GdAg2 (space group I4/mmm) by r2SCAN → hull distance 0.0 meV atom⁻¹, atomisation energy per atom 3.50 eV/atom, electronic DOS g(E_F) 0.36 per eV per atom, band-structure Sommerfeld coefficient γ_band 2.58 mJ/(mol K²), density ρ 9.49 g/cc
HfCuSi (space group Pnma) by r2SCAN → hull distance 0.0 meV atom⁻¹, atomisation energy per atom 5.61 eV/atom, electronic DOS g(E_F) 0.39 per eV per atom, band-structure Sommerfeld coefficient γ_band 2.73 mJ/(mol K²), density ρ 9.98 g/cc, formation energy E_f calculated with spin–orbit coupling (SOC) -0.639 eV/atom
La5ZnGa2 (space group I4/mcm) by r2SCAN → hull distance 41 meV atom⁻¹, atomisation energy per atom 3.77 eV/atom, electronic DOS g(E_F) 0.91 per eV per atom, band-structure Sommerfeld coefficient γ_band 17.20 mJ/(mol K²), density ρ 6.23 g/cc
Mg5Rh6Ga (space group Immm) by r2SCAN → hull distance 0.0 meV atom⁻¹, atomisation energy per atom 4.23 eV/atom, electronic DOS g(E_F) 0.41 per eV per atom, band-structure Sommerfeld coefficient γ_band 11.6 mJ/(mol K²), density ρ 7.73 g/cc
Pu3Co (space group Cmcm) by r2SCAN → hull distance 0.0 meV atom⁻¹, atomisation energy per atom 3.64 eV/atom, electronic DOS g(E_F) 1.79 per eV per atom, band-structure Sommerfeld coefficient γ_band 16.92 mJ/(mol K²), density ρ 13.97 g/cc, formation energy E_f calculated with spin–orbit coupling (SOC) -0.038 eV/atom; vs experiment: density 14.76 g/cm³ (orthorhombic, X-ray density)
La2Ni4SnAs3 (space group P-4m2) by r2SCAN → hull distance 71 meV atom⁻¹, atomisation energy per atom 4.65 eV/atom, electronic DOS g(E_F) 0.55 per eV per atom, band-structure Sommerfeld coefficient γ_band 12.9 mJ/(mol K²), density ρ 8.01 g/cc, formation energy E_f calculated with spin–orbit coupling (SOC) -0.818 eV/atom
Ho4RhIn (space group F-43m) by r2SCAN → hull distance 0.0 meV atom⁻¹, electronic DOS g(E_F) 0.46 per eV per atom, band-structure Sommerfeld coefficient γ_band 6.54 mJ/(mol K²), density ρ 9.45 g/cc
La2Au3Ga4Al (space group P-4m2) by r2SCAN → hull distance 20 meV atom⁻¹, atomisation energy per atom 4.06 eV/atom, electronic DOS g(E_F) 0.36 per eV per atom, band-structure Sommerfeld coefficient γ_band 8.5 mJ/(mol K²), density ρ 9.46 g/cc, formation energy E_f calculated with spin–orbit coupling (SOC) -0.772 eV/atom
RhAuSn2 (space group P-3m1) by r2SCAN → hull distance 0.0 meV atom⁻¹, atomisation energy per atom 4.18 eV/atom, electronic DOS g(E_F) 0.40 per eV per atom, band-structure Sommerfeld coefficient γ_band 3.76 mJ/(mol K²), density ρ 10.8 g/cc, formation energy E_f calculated with spin–orbit coupling (SOC) -0.340 eV/atom
Hf2Ir3Si (space group R-3m) by r2SCAN → hull distance 65 meV atom⁻¹, atomisation energy per atom 7.44 eV/atom, electronic DOS g(E_F) 0.44 per eV per atom, band-structure Sommerfeld coefficient γ_band 6.18 mJ/(mol K²), density ρ 16.7 g/cc, formation energy E_f calculated with spin–orbit coupling (SOC) -0.980 eV/atom
Y3Ag4Si4 (space group Immm) by r2SCAN → hull distance 4 meV atom⁻¹, atomisation energy per atom 4.40 eV/atom, electronic DOS g(E_F) 0.21 per eV per atom, band-structure Sommerfeld coefficient γ_band 5.4 mJ/(mol K²), density ρ 6.36 g/cc
RuB (space group P-6m2) by r2SCAN → hull distance 0.0 meV atom⁻¹, atomisation energy per atom 6.60 eV/atom, electronic DOS g(E_F) 0.25 per eV per atom, band-structure Sommerfeld coefficient γ_band 1.18 mJ/(mol K²), density ρ 9.24 g/cc
TiWB (space group Fmmm) by r2SCAN → hull distance 80 meV atom⁻¹, atomisation energy per atom 6.82 eV/atom, electronic DOS g(E_F) 0.60 per eV per atom, band-structure Sommerfeld coefficient γ_band 4.23 mJ/(mol K²), density ρ 10.99 g/cc, formation energy E_f calculated with spin–orbit coupling (SOC) -0.524 eV/atom
Hf2InN (space group R3m) by r2SCAN → hull distance 15 meV atom⁻¹, atomisation energy per atom 6.10 eV/atom, electronic DOS g(E_F) 0.34 per eV per atom, band-structure Sommerfeld coefficient γ_band 3.20 mJ/(mol K²), density ρ 12.03 g/cc, formation energy E_f calculated with spin–orbit coupling (SOC) -1.124 eV/atom
Cu4Se3S (space group Pmn21) by r2SCAN → hull distance 34 meV atom⁻¹, atomisation energy per atom 3.46 eV/atom, electronic DOS g(E_F) 0.75 per eV per atom, band-structure Sommerfeld coefficient γ_band 14.16 mJ/(mol K²), density ρ 5.62 g/cc
V2IrPd (space group P4/mmm) by r2SCAN → hull distance 109 meV atom⁻¹, atomisation energy per atom 5.52 eV/atom, electronic DOS g(E_F) 0.85 per eV per atom, band-structure Sommerfeld coefficient γ_band 7.96 mJ/(mol K²), density ρ 12.04 g/cc, formation energy E_f calculated with spin–orbit coupling (SOC) -0.378 eV/atom
Sc4Ni2Sn5 (space group P2/m) by r2SCAN → hull distance 72 meV atom⁻¹, atomisation energy per atom 4.33 eV/atom, electronic DOS g(E_F) 0.50 per eV per atom, band-structure Sommerfeld coefficient γ_band 13.1 mJ/(mol K²), density ρ 6.54 g/cc, formation energy E_f calculated with spin–orbit coupling (SOC) -0.536 eV/atom
Na3Cu4S4 (space group Pbam) by r2SCAN → hull distance 0.0 meV atom⁻¹, atomisation energy per atom 3.54 eV/atom, electronic DOS g(E_F) 0.29 per eV per atom, band-structure Sommerfeld coefficient γ_band 7.6 mJ/(mol K²), density ρ 3.88 g/cc
BaPa4O10 (space group R-3m) by r2SCAN → hull distance 12 meV atom⁻¹, atomisation energy per atom 7.53 eV/atom, electronic DOS g(E_F) 0.32 per eV per atom, band-structure Sommerfeld coefficient γ_band 11.4 mJ/(mol K²), density ρ 9.43 g/cc, formation energy E_f calculated with spin–orbit coupling (SOC) -3.823 eV/atom
Nb4MoRh (space group P2/m) by r2SCAN → hull distance 38 meV atom⁻¹, atomisation energy per atom 6.35 eV/atom, electronic DOS g(E_F) 0.78 per eV per atom, band-structure Sommerfeld coefficient γ_band 11.10 mJ/(mol K²), density ρ 9.39 g/cc
LaPd3S4 (space group Pm-3n) by r2SCAN → hull distance 0.0 meV atom⁻¹, atomisation energy per atom 4.63 eV/atom, electronic DOS g(E_F) 0.44 per eV per atom, band-structure Sommerfeld coefficient γ_band 8.32 mJ/(mol K²), density ρ 6.28 g/cc
Ba5In2Ge (space group I4/mcm) by r2SCAN → hull distance 68 meV atom⁻¹, atomisation energy per atom 2.84 eV/atom, electronic DOS g(E_F) 0.49 per eV per atom, band-structure Sommerfeld coefficient γ_band 9.28 mJ/(mol K²), density ρ 4.83 g/cc
Sc3Mg3Pd2 (space group P-62m) by r2SCAN → hull distance 6 meV atom⁻¹, atomisation energy per atom 3.66 eV/atom, electronic DOS g(E_F) 0.63 per eV per atom, band-structure Sommerfeld coefficient γ_band 11.84 mJ/(mol K²), density ρ 4.24 g/cc
La2NiAgZn (space group P21/m) by r2SCAN → hull distance 4 meV atom⁻¹, atomisation energy per atom 3.69 eV/atom, electronic DOS g(E_F) 0.85 per eV per atom, band-structure Sommerfeld coefficient γ_band 10.05 mJ/(mol K²), density ρ 7.19 g/cc